Computed values

When nantokite (CuCl) is calculated with PBEsol, the unit-cell volume (Z = 4) is 148.5 Å³.
We ran LDA on Mg2Ir3Ga (#166) and found that its unit cell volume (hexagonal axes, 18 atoms) is 283.8 Å³.
When YSCl (Pmmn) is calculated with MACE-MPA-0+D3(BJ) (machine-learned potential), the unit cell volume (Z = 2) is 157.3 Å³.
When Sb4Se3TeS2 (#8) is calculated with PBE+D3(BJ), the unit-cell volume is 523.5 Å³, the number of formula units Z is 2 and the volume per atom is 26.18 Å³.
When LiScSn (#194) is calculated with r²SCAN, the unit cell volume is 243.6 Å³, the number of atoms in the cell is 12 and the volume per atom is 20.30 Å³.
We ran r²SCAN on FeCo7Si16 (#225) and found that its cell volume V (Z = 4) is 1204 Å³.
When Zr2Se (#58) is calculated with r²SCAN, the unit-cell volume is 729.7 Å³ and the number of formula units Z is 12.
We ran BEEF-vdW on ZrAgGe2 (#129) and found that its unit cell volume (Z = 2) is 148.6 Å³.
When V5Mo (#12) is calculated with r²SCAN, the cell volume V is 163.5 Å³ and the number of formula units Z is 2.
We ran PET-OMAD-S (machine-learned potential) on Ta4ZnSnC2 (#187) and found that its cell volume is 117.1 Å³, its number of atoms in the cell is 8 and its volume per atom is 14.64 Å³.
We ran r²SCAN on Cs2TaO2N (#63) and found that its cell volume V is 513.6 Å³, its number of atoms in the cell is 24 and its volume per atom is 21.40 Å³.
We ran SCAN on HfTiSi2O8 (Imm2) and found that its cell volume (24 atoms) is 229.5 Å³.
We ran PBEsol on CaPb2Te3 (Immm) and found that its conventional cell volume (12 atoms) is 394.8 Å³ and its volume per atom is 32.90 Å³.
When HfNb2N (#129) is calculated with HSE06, the cell volume V is 120.2 Å³ and the number of atoms in the cell is 8.
We ran r²SCAN on LiMoRuGa (#216) and found that its cell volume V is 216.5 Å³ and its number of formula units Z is 4.
When TiSn3S7Te (#156) is calculated with vdW-DF3-opt2, the cell volume V is 276.3 Å³ and the number of formula units Z is 1.
When InAlNSb (P-4m2) is calculated with MACE-MPA-0 (machine-learned potential), the cell volume V (8 atoms) is 165.5 Å³ and the volume per atom is 20.69 Å³.
We ran r²SCAN on Sc2FeGa (#123) and found that its unit-cell volume (4 atoms) is 70.92 Å³ and its volume per atom is 17.73 Å³.
We ran PBE on Li7N2F (#166) and found that its unit-cell volume (hexagonal axes) is 315.9 Å³ and its number of atoms in the cell is 30.
When TiNbAs (#59) is calculated with r²SCAN, the unit cell volume (6 atoms) is 100.5 Å³.
We ran r²SCAN+SOC on Li2HgBr4 (#39) and found that its conventional cell volume (28 atoms) is 818.0 Å³.
We ran r²SCAN+D3(BJ) on ZrNbN2 (#59) and found that its cell volume is 90.02 Å³, its number of formula units Z is 2 and its volume per atom is 11.25 Å³.
We ran r²SCAN+rVV10 on Li3NdPm2Te6 (#12) and found that its volume of the unit cell is 716.6 Å³, its number of formula units Z is 2 and its volume per atom is 29.86 Å³.
We ran PET-OMat-S (machine-learned potential) on Ti2PtNiSi2 (R3m) and found that its unit cell volume (hexagonal axes, Z = 3) is 284.6 Å³.